Simulation summary

Task: estimate the DFT-LDA result for Sn7C (P-43m).
Answer: cell volume V 222.2 Å³ and number of formula units Z 1